Simulation summary

Compound, Space group, Method, Unit cell volume (10 atoms) [Å³]
Pb2TiNbO6, P4/mmm, SevenNet-0 (machine-learned potential), 132.7